Simulation summary

Ti₃Ag (Pm3̄m, cubic) / r2SCAN+rVV10 / volume of the conventional unit cell 67.28 Å³ / number of formula units Z 1